First-principles data

We ran DFT-r2SCAN on Co5 Ir1 Ni4 (P1, No. 1) and found that its volume is 11.1 Å³/atom.